{"compound": "InNiZrLi", "space_group": "No. 93", "method": "DFT-PBEsol", "volume of the conventional unit cell (Z = 4) [Å³]": 260.3}
{"compound": "PdMnCs2Br6", "space_group": "No. 225", "method": "r2SCAN+U+rVV10", "volume of the unit cell [Å³]": 1202, "number of formula units Z": 4}